Calculated properties

Ta₇Cu₁₀Ga₃₄ (space group Cmmm, #65) / r2SCAN / states at the Fermi level: 0.22 per eV per atom